DFT results

TlYIn2Br6 [No. 146] by r2SCAN+rVV10 => stiffness matrix element C11 28.3 GPa, stiffness matrix element C12 21.6 GPa, stiffness matrix element C13 9.6 GPa, stiffness matrix element C33 8.3 GPa, stiffness matrix element C44 5.0 GPa, stiffness matrix element C14 -2.0 GPa
Co2NiIn2 [No. 160] by DFT-PBEsol (remark: without LO-TO splitting) => highest Γ-point phonon frequency 225 cm⁻¹